Calculated properties

| Formula | Symmetry | Functional | γ_surf [J/m2] |
|---|---|---|---|
| LaCoGe2 (131) | No. 63 | r2SCAN | 1.08 |
| MgCd2As2 (101) | No. 137 | r2SCAN+rVV10 | 0.55 |
| Sc2Ti2N3 (101) | No. 12 | r2SCAN | 1.44 |
| Zr4W3Re5 (11-20) | No. 166 | PBEsol | 3.14 |